Within r²SCAN, Rh5CoMg2B2 [P4/mbm, #127] is found to have a distance to the convex hull of 0.0 meV per atom, a crystal binding energy relative to isolated atoms of 5.29 eV/atom, a density of states at the Fermi energy of 0.43 per eV per atom, a γ_band of 10.1 mJ/(mol K²) and a density of 8.50 g/cm^3.